The point defect Ga_Sn in SnCs₂Cl₂At₂ [I4/mmm] (1 in every 5 substituted) was studied in DFT-HSE06 (remark: doubtful), where its net spin moment of the cell equals 1 μB and its largest spin moment on one atom equals 0.289 μB.